DFT results

| Formula | Space group | Theory | Result |
|---|---|---|---|
| Cs3RbNp2Te6 | C2/m | r2SCAN+rVV10 | cohesive energy 3.58 eV/atom; density 5.57 g/cm³; formation energy with spin-orbit coupling -1.239 eV/atom |
| BaSrCaZn | P4mm | DFT-r2SCAN | cohesive energy 1.92 eV/atom; density 3.38 g/cm³ |